DFT results

crystal; space group; system; theory; remark; result
rhombohedral ThCdNAs; R-3m, No. 166; +1.5% uniaxial strain along [11-20], other dimensions held; r²SCAN; without LO-TO splitting; highest-frequency Γ mode without LO–TO splitting 542 cm-1
cubic GaP; -; S_P–S_P center; r²SCAN; the host may rearrange around S_P–S_P(0); metastable transition level ε(0/+1) measured from the VBM 1.14 eV
monoclinic Li5Mn2Fe3O10; C2/c, No. 15; -; r²SCAN+U; -; free energy of adsorption ΔG_ads of OH 0.79 eV
monoclinic Sc4SnAsTe2; P2/m, No. 10; -; PET-OMat-S (machine-learned potential); -; average volume per atom 24.5 Å^3/atom
triclinic C18H36F6N4NiO6S4; P-1, No. 2; -; r²SCAN+rVV10 shifted to the HSE06 gap; -; "long-wavelength limit of the optical refractive index n_∞ 1.61; ε_inf 2.59; real refractive index (589 nm) 1.63; zero-frequency electronic birefringence Δn(0) 0.045; refractive-index anisotropy at 589 nm 0.048; Abbe value 55"
RaAgTeF; P4/nmm; -; r²SCAN+rVV10; -; m_e* 0.24 mₑ
tetragonal ReGaSi; P4/nmm, No. 129; -; HSE06+SOC; -; "undoped a-axis Seebeck coefficient at room temperature 586 μV K⁻¹; undoped a-axis Seebeck coefficient at 600 K 295 μV K⁻¹; undoped a-axis Seebeck coefficient at 900 K 214 μV K⁻¹; c-axis Seebeck coefficient α_c (undoped, T = 300 K) -1247 μV K⁻¹; c-axis Seebeck coefficient α_c (undoped, T = 600 K) -795 μV K⁻¹; c-axis Seebeck coefficient α_c (undoped, T = 900 K) -627 μV K⁻¹"
monoclinic ordered SnI0.5Cl1.5; C2/m, No. 12; -; r²SCAN+rVV10; -; "valence-band hole effective mass at an angle of 21° to the reciprocal axis c* 1.7 mₑ; hole effective mass along b 4.4 mₑ; effective mass of holes in a direction inclined at 4° to [10−1] 4.4 mₑ"
orthorhombic Rb2Mn3S4; Ibam, No. 72; -; r²SCAN+rVV10; -; separation of the two highest valence bands in the VBM spin channel 0.18 eV
monoclinic Na3ErV2O8; P21/c, No. 14; -; r²SCAN shifted to the HSE06 gap; 4f levels left out; "threshold energy for direct absorption of 1 per micrometer 5.35 eV; calculated absorption edge offset above E_g 0.08 eV; threshold energy for direct absorption of 10 per micrometer 5.45 eV; optical absorption coefficient for vertical transitions at a wavelength of 589 nm 0.00 per μm; η_max of an ideal 0.5 μm thick solar cell (direct transitions only) 0.0 %"
rhombohedral Th3Pt4; R-3, No. 148; -; r²SCAN; -; "intraband plasma frequency 2.76 eV; Fermi velocity v_F (rms) 3.34 ×10⁵ m/s; ρλ 23.4 ×10⁻¹⁶ Ω m²; minimum plasma energy ħω_p 2.31 eV; largest principal value of ω_p 3.50 eV; product of bulk resistivity and mean free path (ρ_0λ) along the optimal axis 15.8 ×10⁻¹⁶ Ω m²"
monoclinic ordered CaHf0.5Zr0.5O3; P21/c, No. 14; V_Hf defect; r²SCAN with HSE06 band edges; -; "zero-phonon line energy E_ZPL for capture of an electron by the defect with charge 0 3.61 eV; E_rel (e⁻ capture at q = 0) 3.22 eV; average phonon energy for electron capture in charge state 0 46 meV; lower bound on the HR factor for electron capture at charge 0 70.4; classical energy barrier to non-radiative electron capture by the defect in charge state 0 0.01 eV"